DFT results

When tetragonal Fe3Co2Ni (space group P4/mmm) is calculated with GGA-PBEsol, the formation energy is 0.01 eV/atom.